Calculated properties

| formula | symmetry | case | experimental value | theory | result |
|---|---|---|---|---|---|
| CrInSe3 | Pnma, No. 62 | at 600 K | - | r2SCAN+rVV10 | v_median of heat carriers along the axis of smallest κ 1.3 km/s; median lifetime of heat-carrying phonons along the direction of lowest thermal conductivity 37 ps |
| ordered Mg0.5Cd0.5S0.75Te0.25 | P3m1, No. 156 | (11-20) face, 10.5 Å film | - | vdW-DF2 | E_vac − E_CBM 4.26 eV |
| BeAs2 | P2_1/c, No. 14 | - | - | r²SCAN | E_form -0.24 eV per atom |
| B8 BaO | - | +2.4% uniaxial strain along [1-100] | unstrained BaO (cubic): static permittivity 34 (at 1 MHz) | PBEsol | static dielectric constant 27.8 |
| Y2CoGe4 | Amm2 | - | - | r²SCAN | C44 54.7 GPa; C55 59.3 GPa; C66 56.5 GPa |
| InCrO4F | C2/m | - | - | r2SCAN shifted to the HSE06 gap | direct-transition absorption onset at α = 1 × 10⁴ cm⁻¹ 3.93 eV; theoretical optical absorption onset relative to Eg 0.10 eV; direct-transition absorption onset at α = 10 × 10⁴ cm⁻¹ 4.24 eV; α_direct at λ = 589 nm 0.00 per μm; maximum theoretical PV efficiency for a 0.5-micrometer-thick absorber (direct absorption only) 0.1 % |
| KCuPO4·H2O | P2_1/c, No. 14 | - | - | HSE06 | theoretical direct band gap 4.05 eV |
| C7H15ClN2O | P2_1, No. 4 | - | - | r2SCAN+rVV10 | hull distance 179 meV atom⁻¹; cohesive energy Ec 4.19 eV per atom; density 1.27 g/cm3 |